Simulation summary

| crystal | symmetry | case | functional | remark | result |
|---|---|---|---|---|---|
| zinc-blende aluminium antimonide | - | - | PBEsol, with HSE06's band energies | - | acoustic-phonon share of the inverse hole mobility 1/μ_h (nearest 5%) 30 %; hole momentum relaxation time 120 fs; full-matrix-element hole mobility along the axis where it is largest 540 cm² V⁻¹ s⁻¹; abs(S) at n_h = 10¹⁸ cm⁻³ (same model) 370 μV/K; hole DOS effective mass from the HSE06 band structure 0.61 m0; hole weighted mobility μ_w (mobility × DOS mass^(3/2)) 250 cm² V⁻¹ s⁻¹ |
| Y3Te4 | R-3m, no. 166 | - | r2SCAN+rVV10 | - | compression modulus 32 GPa |
| Al3PAs2 | I-4m2 | +1.6% biaxial strain in the (110) plane | LDA | - | V/N 21.9 A^3/atom |
| Ta3SiN4 | Pm-3m, no. 221 | (211) surface plane, a half layer of Ta2N2 termination above TaSiN2 | r²SCAN | - | workfunction 3.99 eV |
| Sr3HoRhO6 | R-3c, no. 167 | - | r²SCAN | - | elastic shear modulus 66.3 GPa; elastic modulus (E) 168 GPa; Poisson's ratio 0.27; density 6.69 g/cm³; K 118 GPa; universal anisotropy index (5G_V/G_R + K_V/K_R − 6) 0.31 |
| Li3SbO4 (lithium orthoantimonate) | P2/c, no. 13 | substitutional silicon on the antimony site | r2SCAN with HSE06 band edges | - | ZPL (e⁻ capture at q = 0) 3.45 eV; relaxation energy for electron capture in charge state 0 1.64 eV; average phonon energy for electron capture in charge state 0 71 meV; Huang–Rhys factor (lower bound) for electron capture in the 0 charge state 23.1; classical energy barrier to non-radiative electron capture by the defect in charge state 0 0.50 eV; emission maximum assuming radiative electron capture by a center of charge 0 1.81 eV |
| α-aluminium oxide | - | substitutional antimony on the aluminum site | r2SCAN with HSE06 band edges | further charges may be stable | (+2/0) thermodynamic transition level above the valence band edge 4.24 eV; (+2/0) thermodynamic transition level below the conduction band edge 3.86 eV; (0/−1) thermodynamic transition level above the valence band edge 6.98 eV; (0/−1) thermodynamic transition level below the conduction band edge 1.12 eV; (−1/−2) thermodynamic transition level above the valence band edge 7.20 eV; (−1/−2) thermodynamic transition level below the conduction band edge 0.89 eV |
| wolframite-type magnesium tungsten oxide | - | substitutional nitrogen on the oxygen site, 4g position, fractional coordinates 0.28, 0.39, 0.06, growth environment where the defect forms most readily | r2SCAN with HSE06 band edges | further charges may be stable | defect formation energy E^f for a mid-gap Fermi level 2.44 eV |